Calculated properties

GaAl$_{2}$CaSi (I4mm), with the lattice vectors of BaAl$_{2}$GaSi by r2SCAN -> minimum optical phonon frequency ω$_{min}$ at the Γ point (imaginary modes negative) 90.49 cm^-1